Computed values

At the r2SCAN level, La2Rh5Cu2Sb [P4/mbm] shows a states at Fermi level with spin-orbit coupling of 0.68 per eV per atom.

According to r2SCAN with HSE06 band edges, N<sub>O</sub> in tetragonal WSrO<sub>4</sub> [No. 125] (remark: further charges may be stable) has an emission width at 300 K (electron capture at charge 0) of 0.71 eV.